{"compound": "P63/mmc Ru(10-10) on P6/mmm ThIr5(10-10)", "method": "r2SCAN+rVV10", "work of separation [J/m²]": 5.45, "shortest distance across [Å]": 2.66, "contact potential [eV]": -0.73}
{"compound": "zinc-blende BP", "space_group": "F-43m", "system": "Co on B's site", "method": "r2SCAN, against HSE06's band edges", "defect's deepest level, from the nearer band edge [eV]": 0.82}